Within r2SCAN meta-GGA, CeRhSi2 in Cmcm is found to have a net magnetic moment of 0.00 μB per atom. Y2Cu3Zn4 in Fmmm was studied in r2SCAN meta-GGA, where its field gradient Vzz (Y) equals -1.67 ×10²¹ V/m², its field gradient's asymmetry (Y) equals 0.07, its field gradient Vzz (Zn) equals -3.72 ×10²¹ V/m², its field gradient's asymmetry (Zn) equals 0.39, its quadrupole coupling size (Zn) equals 11.0 MHz and its highest NQR line (Zn) equals 3.20 MHz. Within r2SCAN meta-GGA, K2LiCuH4 in Fddd is found to have a nearest neighbours (Cu–H) of 1.65 Å, a nearest neighbours (Li–H) of 1.84 Å and a nearest neighbours (K–H) of 2.90 Å. Within MACE-MPA-0 (machine-learned potential), MgIn2Se2Te2 in C2 is found to have a formation energy of -0.63 eV per atom. Au5Zn3 in Immm was studied in r2SCAN meta-GGA, where its permittivity at 633 nm (ε1) equals -15 and its permittivity at 633 nm (ε2) equals 8.6. Ca2CdIBr5 in Cm (-1.2% uniaxial strain parallel to [010]) was studied in rev-vdW-DF2, where its calculated smallest direct gap equals 2.692 eV. Within r2SCAN meta-GGA, Pt8Al in C2/m is found to have a volume of 15.1 Å³ per atom. orthorhombic tungstia in Pbcn (6 GPa) was studied in GGA-PBEsol (remark: without LO-TO splitting), where its highest zone-center phonon frequency equals 1068 cm⁻¹. Within r2SCAN meta-GGA, Sr3Ni2Cu2As4 in P-3m1 is found to have a states at the Fermi level of 0.37 per eV per atom. Within r²SCAN+U, the Sr 3d5/2 core level of Ruddlesden–Popper Sr3V2O7 in I4/mmm is found to have a binding energy from the valence band top of 133.08 eV. Sr4Sn4O11 in P1 was studied in HSE06+SOC, where its undoped conductivity over relaxation time (900 K) equals 5e-05 ×10¹⁸ per Ω m s. LiZnCl3 in Cmc21 was studied in r²SCAN+rVV10, where its electron mass within layers equals 0.45 m_e, its electron density of states mass equals 0.48 m_e, its effective density of conduction states at 300 K equals 8.5e+18 per cm³, its distance to the next conduction band equals 0.74 eV, its hole mass equals 1.9 m_e and its hole mass within layers equals 3.9 m_e. KMgPdCl6 in C2 was studied in r²SCAN+rVV10, where its mean electron effective mass equals 17.00 electron masses. Within r²SCAN+U+rVV10, MnSn2F6 in P-3m1 is found to have a volume of 15.1 Å³ per atom. ytterbium orthoaluminate perovskite (temperature: 300 K) was studied in r2SCAN meta-GGA, where its lattice thermal conductivity equals 10 W/(m K), its isotopically pure lattice thermal conductivity equals 10 W/(m K), its lattice thermal conductivity in 100 nm grains equals 5.9 W/(m K), its lattice thermal diffusivity equals 3.4 mm²/s, its isochoric heat capacity equals 3.03 MJ/(m³ K) and its heat capacity weighted anharmonic linewidth percent of frequency equals 1.5. Pb3HgSe2Te2 in R-3m was studied in HSE06 hybrid DFT, where its calculated band gap equals 0.68 eV. Within PET-OMat-S (machine-learned potential), GePtS2Te2 in P-3m1 (remark: doubtful: it includes the strain energy of another functional's geometry) is found to have a formation energy of -0.22 eV per atom. The (010) surface plane of ScGeTe4 in Cmc2_1 was studied in r²SCAN+D4, where its surface energy equals 0.16 J/m². Measurements on Ba2YCu3O6 (P4/mmm) find an ordered moment of 0.64 μB (tetragonal, for Cu, Cu(2) plane site, neutron diffraction). Within HSE06 hybrid DFT, tetragonal Ba2YCu3O6 is found to have a sizes of the largest moments within atomic spheres (Cu) of 0.67 μB. Within r²SCAN with HSE06 band edges, a substitutional Br impurity at the Se site in Nb2Pd3Se8 in Pbam (site multiplicity 4, Wyckoff letter h, frac. coords 0.07 0.38 0.5) (remark: further charges may be stable) is found to have a zero phonon line (hole capture at charge 0) of 0.80 eV, a relaxation energy (hole capture at charge 0) of 0.06 eV, an emission peak if radiative (hole capture at charge 0) of 0.74 eV and an emission width at 300 K (hole capture at charge 0) of 0.13 eV. HfTcRhSn in F-43m was studied in r2SCAN meta-GGA, where its absorption of a small sphere in water (400 to 700 nm) equals 9.4 μm²/μm³ and its absorption of a small sphere in water (700 to 1350 nm) equals 1.8 μm²/μm³. Within BEEF-vdW, Ba2AuS2Br in R-3m is found to have a volume of 39.6 Å³ per atom. PbRu2O6 in P-31m was studied in PBEsol+DMFT, where its largest lasting moment of a d shell in the paramagnet equals 0.780 μB, its largest instantaneous moment of a d shell equals 1.832 μB and its mass enhancement of the quasiparticles equals 1.872. Within r²SCAN+rVV10, WMoSe4 in P-6m2 (at 600 K) is found to have a frequency below which heat is carried (50%) of 67 cm-1 and a frequency below which heat is carried (90%) of 119 cm-1.